DFT results

Task: estimate the r2SCAN result for orthorhombic ThPaN3 in Pnma.
Answer: effective mass of electrons along the crystallographic c axis 4.4 mₑ, a-axis electron effective mass 7.8 mₑ and electron effective mass along b 10 mₑ

Task: estimate the r2SCAN result for rhombohedral Cs3RhF6 in R-3.
Answer: E_f -2.61 eV atom⁻¹

Q: What does r2SCAN+U give for monoclinic SrCoTeO5 in C2/c?
A: The ΔE_hull is 2 meV atom⁻¹, the density ρ is 5.39 g/cc and the formation energy with SOC is -1.869 eV atom⁻¹.

Q: What does HSE06 + SOC give for Al0.0625Ga0.9375As0.125Sb0.875/Al0.5625Ga0.4375As0.3125Sb0.6875 on InP0.8125Sb0.1875(001)?
A: The conduction band discontinuity ΔEc (positive if higher in the second layer) is 0.354 eV, the valence band discontinuity ΔEv (positive if higher in the first layer) is 0.345 eV, the computed band gap of the first layer is 0.663 eV and the computed band gap of the second layer is 1.363 eV.